Calculated properties

Crystal  Symmetry  System  Functional  Remark  Result
Ba₂Ca₂P₂O  I4/mmm  -  PBEsol  -  computed Eg 0.38 eV
Mg₂CoH₆  Cm  -  r2SCAN  -  formation energy -0.26 eV atom⁻¹
Rb₂CePaSe₄  P2/m  -  r²SCAN+rVV10  -  Ce local moment 1.12 Bohr magnetons; Pa local moment 1.39 Bohr magnetons
La2AuO2  I4/mmm  -  PBEsol  without LO-TO splitting  highest optical phonon frequency at Γ 432 1/cm
Ca2YAl  P4mm  -  r2SCAN  -  plasma frequency ωp 2.65 eV; rms band velocity at the Fermi level 3.70 ×10⁵ m/s; ρ0λ product 28.5 ×10⁻¹⁶ Ω m²; lowest free-carrier plasma energy 2.44 eV; maximum plasma frequency 3.01 eV; ρλ product along the best axis 22.1 ×10⁻¹⁶ Ω m²
ordered AgGaSe₀.₅Te₁.₅  Fmm2  -  LAK  doubtful: it includes the strain energy of another functional's geometry  formation energy -0.14 eV atom⁻¹
VPd2Au2  I4/mmm  -  r2SCAN  -  normalized volume derivative of the magnetic moment, (V/M)(dM/dV) 1.53; inverse volume compressibility 161 GPa
Ge₃Te₂Se  P3m1  300 K  r²SCAN+rVV10  -  median speed of the phonons responsible for heat conduction along the hardest heat-flow direction 1.1 km s⁻¹; median relaxation time τ of the heat carriers in the most thermally resistive direction 5.8 ps
Mn₃Co₄Ge₆  Cmm2  -  r2SCAN  -  crystallographic density Dx 8.05 g/cm^3; decomposition energy (negative if stable) 116 meV/atom; cohesion energy 4.06 eV atom⁻¹; N(EF) 0.28 per eV per atom
Pnma Sb2S3(100) on Pna21 ZnGeN2(010)  -  -  r²SCAN+rVV10  -  work of separation 0.55 J/m2; shortest interatomic distance across the interface 2.22 Å; interface dipole Δ -0.14 eV
C₁₆H₁₅N₃O₂  P1̄  -  r²SCAN+rVV10  -  volume 8.8 Å^3/atom
Ti₄CuGa₅  P4/m  -  r2SCAN  -  average Bader volume per Ti atom 11.6 Å³; average Bader volume per Cu atom 14.3 Å³; average Bader volume per Ga atom 18.0 Å³
RbFe₅Ti₅F₃₆  P2/m  -  r²SCAN+U  -  formation energy -3.15 eV atom⁻¹
ordered Mg₀.₂₅Cd₀.₇₅Te  I4̄2m  F on the Te site (FTe), growth conditions most conducive to defect formation  r²SCAN+rVV10 with HSE06 band edges  -  defect formation energy E^f for a mid-gap Fermi level 2.16 eV
Sc₂Mg₇  P3̄1m  -  r2SCAN  -  (ρλ)_max (worst transport axis) 31.2 ×10⁻¹⁶ Ω m²
amorphous Al₀.₄₉Y₀.₂₉Hf₀.₂₂O₁.₆₁  -  -  r²SCAN+rVV10  a learned potential made the glass  high-frequency relative permittivity (ε∞) 3.48; static permittivity εs 13.6